DFT results

| Crystal | Symmetry | Theory | Result |
|---|---|---|---|
| Ca2PdAgP2 | No. 187 | r²SCAN | cell volume V 122.3 Å³; number of atoms in the cell 6 |
| calcium lanthanum sulphide (CaLa2S4) | No. 122 | r2SCAN+rVV10 | volume of the unit cell 650.7 Å³; number of atoms in the cell 28 |
| burnt lime (CaO) | - | PET-OMat-S+D3(BJ) (machine-learned potential) | volume of the unit cell (8 atoms) 110.1 Å³ |
| Zn2SiO4-III | Pnma | PBEsol | unit cell volume (28 atoms) 346.9 Å³ |
| cotunnite-type calcium difluoride | - | r²SCAN | unit-cell volume 147.2 Å³; number of formula units Z 4 |
| CsRb3As4O8 | No. 6 | r²SCAN | unit cell volume 329.1 Å³; number of formula units Z 1; volume per atom 20.57 Å³ |
| ordered W0.75Mo0.25O3 | No. 25 | r²SCAN | volume of the conventional unit cell 224.5 Å³; number of atoms in the cell 16; volume per atom 14.03 Å³ |
| Li7PbSi2 | R3m | r²SCAN | unit cell volume (hexagonal axes) 522.3 Å³; number of formula units Z 3 |